* K<sub>2</sub>SnTe<sub>3</sub> (space group #64): r²SCAN+rVV10 m<sub>e</sub>* 0.60 mₑ
* amorphous silver-germanium-tellurium (21 at.% Ag, 44 at.% Ge and 35 at.% Te): r²SCAN+rVV10 (remark: a learned potential made the glass) density 6.250 g/cm^3, tensile modulus 41.251 GPa, average coordination number 4.287, average distance between bonded atoms 2.722 Å, formation energy per atom 0.088 eV per atom
* V2Co3Si (space group P63/mmc): r2SCAN bare conduction-electron plasma energy E<sub>p</sub> 2.22 eV, lowest bare plasma energy over all polarisations 1.68 eV, lowest-energy plasmon 20.12 eV, fraction of incident sunlight absorbed by an opaque specimen 39 %, fraction of daylight transmitted by a 10-nm-thick film 15 %, hyperbolic window width 0.00 eV
* Ge<sub>2</sub>H<sub>2</sub>Cl<sub>4</sub> (space group #14): B3PW91 calculated minimum vertical band gap 5.726 eV
* Sr<sub>4</sub>Pt<sub>6</sub>O<sub>19</sub> (space group #197), wavelength: 633, thickness: 10: PBEsol smallest principal value of ħω_p 0.83 eV, intermediate principal plasma energy normalized to the largest 1, power reflection coefficient at 633 nm 20 %, plasmonic figure of merit −ε′/ε″ at 633 nm 0.00, L* 49, redness (a*) 10
* Sr5Bi2Te2S6 (space group P-3m1), holes: HSE06 with spin–orbit coupling thermoelectric power at 900 K and a carrier density of 1e+18 cm⁻³ 24 μV/K, thermoelectric power at 900 K and a carrier density of 1e+19 cm⁻³ 296 μV/K, thermoelectric power at 900 K and a carrier density of 1e+20 cm⁻³ 130 μV/K
* hexagonal antiperovskite Ba<sub>3</sub>SbN, interstitial Ba: r²SCAN+rVV10 with HSE06 band edges number of unpaired spins in charge state +2 0.00, number of unpaired spins in charge state +1 1
* Mg<sub>3</sub>PdIn<sub>3</sub> (space group #194): r2SCAN resistivity–mean free path product along the worst axis 16.0 ×10⁻¹⁶ Ω m²
* CuScS<sub>2</sub> (space group #156), (10-11) surface: r²SCAN+rVV10 (remark: may be polar) surface energy 0.75 J m⁻²
* monoclinic ZrO<sub>2</sub> (space group #14), complex of a Ca atom occupying a Zr lattice site and a Ca atom occupying a Zr lattice site: PBE0 (remark: the host may rearrange around Ca_Zr–Ca_Zr(-2); the host may rearrange around Ca_Zr(0)) pair binding energy for (Ca<sub>Zr</sub>-Ca<sub>Zr</sub>)<sup>2-</sup> from Ca<sub>Zr</sub><sup>2-</sup> + Ca<sub>Zr</sub><sup>0</sup> (positive if bound) 0.81 eV
* Hf<sub>6</sub>RuZn<sub>5</sub> (space group #65): r2SCAN density of electronic states at ε<sub>F</sub> 0.19 per eV per atom
* Li4Ni3SnO8 (space group C2/m): r²SCAN+U effective electron mass at 7° to the a direction 1.9 mₑ, electron mass 7° off the ab-plane normal 4.1 mₑ, effective electron mass in the b direction 5.9 mₑ